Calculated properties

| crystal | space group | method | volume of the unit cell [Å³] | number of formula units Z |
|---|---|---|---|---|
| Ga₂SiO₅ | Cmc2₁, #36 | r2SCAN meta-GGA | 425.0 | 4 |